Simulation summary

[r²SCAN shifted to the HSE06 gap with spin–orbit coupling] Cs2MgI2Br2 in I4/mmm, No. 139: static refractive index n(0) = 1.79, electronic contribution to the dielectric constant = 3.19, RI at 589 nm = 1.83, double refraction at long wavelengths = 0.020, birefringence at a wavelength of 589 nm = 0.027, Abbe value = 26
[r²SCAN+rVV10 with dielectric-dependent hybrid r²SCAN band edges] cubic InP(110)/cubic GaSb(110) (remark: this method missed its lab check): conduction-band offset (InP minus GaSb) = -0.13 eV
[r²SCAN] ZrMo in Imma, No. 74: single-crystal elastic constant C44 = 74.0 GPa, single-crystal elastic constant C55 = 66.7 GPa, single-crystal elastic constant C66 = 15.2 GPa
[HSE06] CaSnF6 in R-3, No. 148: theoretical band gap Eg = 8.1 eV
[r²SCAN+rVV10] CsYbCoS3 in Cmcm, No. 63: total DOS at the Fermi energy calculated with SOC = 0.54 per eV per atom
[r²SCAN+rVV10 and r²SCAN] BaCaAuBi in F-43m, No. 216: single-crystal elastic constant C11 = 79.6 GPa, single-crystal elastic constant C12 = 20.9 GPa, single-crystal elastic constant C44 = 5.1 GPa
[r²SCAN] ScZr2C2 in Immm: single-crystal elastic constant C44 = 90.6 GPa, single-crystal elastic constant C55 = 79.7 GPa, single-crystal elastic constant C66 = 127 GPa
[r²SCAN+rVV10] I4/m Ga2Te5(101) on I-42d MgGeAs2(110): separation work = 0.86 J/m2, shortest film–substrate distance = 2.41 Å, interface dipole barrier = -0.20 eV
[r²SCAN+rVV10] Tl4PoBr2 in I-42d: magnitude of CQ(Br) = 10.1 MHz, highest NQR transition frequency for Br = 5.15 MHz
[r²SCAN+U] BaPuV2O8 in C2/m, No. 12: formation energy per atom = -2.9 eV atom⁻¹
[r²SCAN] ScZr3Sn2 in P-4m2, No. 115 (remark: metallic, and in good metals electrons carry most of the heat): electronic part of the thermal conductivity at 300 K derived from the electrical resistivity via the W–F law = 10 W/(m K), bulk/shear modulus ratio = 2.26, longitudinal speed of sound = 4.85 km/s, speed of sound (transverse waves) = 2.56 km/s, vm = 2.86 km/s, ΘD = 299 K, κL,min = 0.68 W/(m K)
[r²SCAN] ZrTa5C5 in C2/m, No. 12: colour parameter L* = 76, a* = -2, CIE b* = 3, C*ab = 3